First-principles data

HfZrO4 (HZO) (space group No. 4) was studied in r2SCAN (remark: signs depend on the cell's orientation), where its ions' part of the Pockels coefficient (r32) equals -6.90 pm/V, its ions' part of the Pockels coefficient (r22) equals 5.88 pm/V, its ions' part of the Pockels coefficient (r12) equals -2.10 pm/V, its ions' part of the Pockels coefficient (r43) equals -1.15 pm/V, its ions' part of the Pockels coefficient (r61) equals -0.78 pm/V and its ions' part of the Pockels coefficient (r63) equals -0.26 pm/V.

Within r2SCAN, InPtMg2 (space group No. 123) is found to have an electrons per atom (filled shells, Pt 5d) of 9.4, a band centre from the Fermi level (filled shells, Pt 5d) of -3.59 eV, an electrons per atom (filled shells, In 5s) of 1.4, a band centre from the Fermi level (filled shells, In 5s) of -5.51 eV, an electrons per atom (filled shells, In 5p) of 2.8 and a band centre from the Fermi level (filled shells, In 5p) of -3.05 eV.

Within r2SCAN, γ′-Co3Ta is found to have a density of 12.54 g/cm³ and a states at Fermi level of 0.67 per eV per atom. In the lab, Co3Ta (Pm-3m) shows a density of 12.25 g/cm³ (α, Cu3Au type, X-ray density, metastable phase, X-ray diffraction).

C18H16N2S3 (space group C2/c) was studied in HSE06, where its theoretical band gap equals 4.3 eV.

Within r2SCAN+rVV10, KBaVS4 (space group P21/m) is found to have a hole mass (along b) of 0.63 m_e, a hole mass (at 14° from a) of 3.0 m_e and a hole mass (at 14° from the normal to the ab plane) of 17 m_e.

Within r2SCAN + spin-orbit coupling, Nb2Ac3N5S2 (space group No. 139) is found to have a valence spin splitting of 0.00 meV, a valence spin splitting coefficient α of 0.00 eV Å, a conduction spin splitting of 0.00 meV and a conduction spin splitting coefficient α of 0.00 eV Å.

Within derived from diffusion Monte Carlo on cohesion (with LDA's fixed nodes) and from the RPA on formation and cohesion (on r2SCAN's orbitals), CaO (calcium oxide) is found to have a shortfall of the RPA's cohesive energy of 0.25 eV per atom.

Within r2SCAN, Ga5P3Se2S (space group No. 25) is found to have a distance to the next valence band of 0.23 eV.

Within r2SCAN+U, V4O5F7 (space group No. 1) is found to have an elastic constant (C11) of 82.7 GPa, an elastic constant (C12) of 1.6 GPa, an elastic constant (C13) of -9.3 GPa, an elastic constant (C22) of 130 GPa, an elastic constant (C23) of 42.3 GPa and an elastic constant (C33) of 77.3 GPa.

Within r2SCAN+rVV10, Bi3Ca5F (space group No. 140) is found to have an isochoric specific heat at 298 K of 0.253 J/(g K).

Within r2SCAN, ZnPtF6 (space group P-31c) is found to have a bulk over shear modulus of 1.85, a longitudinal sound speed of 3.73 km/s, a transverse sound speed of 2.09 km/s, a mean sound speed of 2.33 km/s, a Debye temperature of 302 K and a minimum lattice thermal conductivity of 0.83 W/(m K).

Within r2SCAN, Al3Ga4ZnBa2 (space group No. 115) is found to have a states at the Fermi level per eV per atom of its element (Ba 5d) of 0.28, a states at the Fermi level per eV per atom of its element (Zn 3d) of 0.013, a states at the Fermi level per eV per atom of its element (Ga 4s) of 0.052, a states at the Fermi level per eV per atom of its element (Ga 4p) of 0.38 and a states at the Fermi level per eV per atom of its element (Al 3p) of 0.21.

Within r2SCAN, 33R-silicon carbide (under 8 GPa) is found to have a change in volume of -3.248 %.

Mobile holes (h⁺) in AlSe (aluminum monoselenide) (space group No. 194) was studied in HSE06 + spin-orbit coupling, where its highest power factor over relaxation time (300 K) equals 9.2 ×10¹⁰ W/(m K² s) and its highest power factor over relaxation time (600 K) equals 19 ×10¹⁰ W/(m K² s).

Within PBEsol, YKS2 (space group No. 166) ((11-20) in-plane biaxial strain of +1%) (remark: without LO-TO splitting) is found to have a highest zone-center phonon of 266 cm⁻¹.

Antimony-121 Mössbauer spectra of AgDySb2 (space group No. 129) was studied in r2SCAN, where its mean isomer shift against InSb equals -0.07 mm/s.

Within r2SCAN with HSE06 band edges, P on Si's site in Si2(CN2)N2 (space group Aea2) (in equilibrium with the phases into which the crystal would decompose) is found to have a formation energy with Fermi level at valence band top (charge +1) of -1.95 eV, a formation energy with Fermi level at valence band top (charge 0) of 2.43 eV and a formation energy with Fermi level at valence band top (charge -1) of 5.53 eV.

Within HSE06, VIr2Zn (space group P4/mmm) is found to have a volume of 14 Å³ per atom.

Within r2SCAN+U, Mn3O5F (space group No. 2) is found to have a mean Bader basin volume (Mn) of 7.0 Å³, a mean Bader basin volume (O) of 11.3 Å³ and a mean Bader basin volume (F) of 10.8 Å³.

Within r2SCAN, RuMg2Si2 (space group No. 12) is found to have a density of 4.08 g/cm³, an energy above competing phases of 30 meV/atom, a cohesive energy of 4.18 eV/atom and a states at Fermi level of 0.36 per eV per atom.

ThCu2K2S4 (space group No. 12) was studied in r2SCAN+rVV10, where its bulk modulus equals 45 GPa.

Nb2Ge (space group No. 189) was studied in PBEsol, where its bulk modulus equals 192 GPa.

Within r2SCAN+rVV10, Zr2WSe7 (space group C2) is found to have a theoretical band gap of 0.0 eV.

Within SevenNet-l3i5 (machine-learned potential), Au2BaSi (space group No. 59) is found to have a formation energy of -0.5 eV per atom.